crystal	symmetry	case	method	remark	volume [Å³/atom]
SrPb2As2	P-3m1	-	PBE0	-	31.1
GdFe4B	P6/mmm	-	r2SCAN meta-GGA	-	13.2
α-Sm2S3	Pnma	no spin	HSE06 hybrid DFT	-	22.8
trigonal YZn2O6	P-31m	-	PET-OMat-S (machine-learned potential)	doubtful: it relaxed to a cell whose proportions differ from the given one's by over 8%	12.7